Calculated properties

Calculations on Zr2MnRu [Fm-3m] with DFT-r2SCAN yield a spontaneous magnetization of 0.37 T and an electron spin polarisation at ε_F of -38 %.